First-principles data

- Ta2WVS8 (Pmm2): SOGGA (remark: another spin order may be lower) total spin moment 1.41 μB/formula unit
- LiLaSiS4 (I-4): DFT (r2SCAN) net magnetic moment per f.u. 0.00 μB
- Zr6Cr3CuIr2 (Cmmm): hybrid DFT (HSE06) (remark: another spin order may be lower) magnetic moment 6.36 μB per formula unit
- In4Se3 (Pnma): DFT (r2SCAN) total spin moment per formula unit 0.00 μB